Task: estimate the r2SCAN meta-GGA result for a (110) slab of tetragonal Al2PAs [I-42d] (7.9 Å thick layer).
Answer: surface electron affinity 4.19 eV

Q: What does r2SCAN+D4 give for a (100) slab of tetragonal Zn3SSe2 [I-4m2] (3.9 Å thick layer)?
A: The surface electron affinity is 3.12 eV.

Task: estimate the HSE06 hybrid DFT result for a (110) slab of triclinic Sc3AuO6 [P-1] (O termination above O and O, from the bulk band edges).
Answer: surface electron affinity 3.96 eV

Q: What does r2SCAN+rVV10 give for a (111) slab of CdY2S4 thiospinel (a half-occupied layer of Y termination above Cd, from the bulk band edges)?
A: The surface electron affinity is 3.44 eV.

Task: estimate the HSE06 hybrid DFT result for a (001) slab of monoclinic CoSF [P2/m] (a half-occupied layer of F termination above a half-occupied layer of Co, a half-occupied layer of F and S, from the bulk band edges).
Answer: surface electron affinity 4.35 eV

Q: What does SCAN+rVV10 give for a (001) slab of monoclinic TiRb2Br4I2 [C2/m] (12.4 Å thick layer)?
A: The surface electron affinity is 4.57 eV.

Task: estimate the HSE06 hybrid DFT result for a (10-2) slab of monoclinic IrNa2K2O4 [P2_1/c] (K termination above Na, from the bulk band edges).
Answer: surface electron affinity 0.35 eV

Task: estimate the HSE06 hybrid DFT result for the (001) surface of YBiO4 [P2/c] (ending in O over O and YBi, from the bulk band edges).
Answer: surface electron affinity 5.71 eV